Calculated properties

orthorhombic HfMoWTiO8 in Pmmm | DFT-PBE (remark: doubtful: the cell and its end members may not have kept one structure) | energy relative to the composition-weighted average of HfW2TiO8 and HfMo2TiO8 in their Pmmm forms: -4.923 meV per atom
U2Sc in P6/mmm | DFT-r2SCAN | ΔH_f: 0.19 eV per atom